Calculations on O on F's site in ZnPtF6 in R-3 with HSE06 yield a (+/0) donor level above the valence band of 0.43 eV, a (+/0) donor level below the conduction band of 3.93 eV, a (0/-) acceptor level above the valence band of 3.31 eV and a (0/-) acceptor level below the conduction band of 1.06 eV.

With r2SCAN, we obtain for CaPdIn in Pnma, no. 62 (remark: without LO-TO splitting) an ω$_{max}$(Γ) of 192 cm-1.

With r2SCAN, we obtain for CaMgSn$_6$ in P4/mmm, no. 123 a modulus of rigidity of 13.9 GPa, a Young's modulus E of 38.1 GPa, a Poisson ratio (ν) of 0.37, a volumetric mass density of 6.17 g cm⁻³, a bulk modulus under hydrostatic loading of 49.5 GPa and an A^U of 0.26.

With r²SCAN shifted to the HSE06 gap, we obtain for NaCuPaSe$_3$ in Cmcm, no. 63 a RI (long-wavelength limit) of 2.44, an ε$_∞$ of 5.95, a refractive index n (λ = 589 nm) of 2.64, a Δn (long-wavelength limit) of 0.208, an optical anisotropy Δn (589 nm) of 0.323 and an optical absorption edge at 1 μm⁻¹ (direct transitions only) of 2.30 eV.